{"formula": "H₄LiNa₂Rh", "sg": "Cmcm, No. 63", "xc": "r2SCAN shifted to the HSE06 gap", "refractive index at 589 nm (along a)": 1.61, "refractive index at 589 nm (along b)": 2.08, "refractive index at 589 nm (along c)": 2.06}
{"formula": "C₂NaO₆Yb", "sg": "Pmc2₁, No. 26", "xc": "r2SCAN shifted to the HSE06 gap", "refractive index at 589 nm (along a)": 1.85, "refractive index at 589 nm (along b)": 1.93, "refractive index at 589 nm (along c)": 1.66}
{"formula": "LaO₂SbSe", "sg": "Cmcm, No. 63", "xc": "r2SCAN shifted to the HSE06 gap", "refractive index at 589 nm (along a)": 2.86, "refractive index at 589 nm (along b)": 2.67, "refractive index at 589 nm (along c)": 2.83}
{"formula": "Ba₄Cl₁₀Pu", "sg": "I4/m, No. 87", "xc": "r2SCAN+rVV10 shifted to the HSE06 gap", "refractive index at 589 nm (across c)": 1.93, "refractive index at 589 nm (along c)": 1.94}
{"formula": "Cd₂CsRbSb₂", "sg": "P3̄m1, No. 164", "xc": "r2SCAN+rVV10 shifted to the HSE06 gap", "refractive index at 589 nm (across c)": 3.76, "refractive index at 589 nm (along c)": 2.62}
{"formula": "AlLa₂MnS₆", "sg": "P2₁/c, No. 14", "xc": "r2SCAN shifted to the HSE06 gap", "refractive index at 589 nm (at 46° from a)": 2.87, "refractive index at 589 nm (at 21° from b)": 2.84, "refractive index at 589 nm (at 8° from c)": 3.13}
{"formula": "Cs₆S₄Zn", "sg": "P6₃mc, No. 186", "xc": "r2SCAN+rVV10 shifted to the HSE06 gap", "refractive index at 589 nm (across c)": 2.09, "refractive index at 589 nm (along c)": 2.10}
{"formula": "Li₈O₆Ta", "sg": "P1̄, No. 2", "xc": "r2SCAN shifted to the HSE06 gap", "refractive index at 589 nm (at 53° from b)": 1.91, "refractive index at 589 nm (at 34° from c)": 1.99, "refractive index at 589 nm (at 25° from a)": 2.10}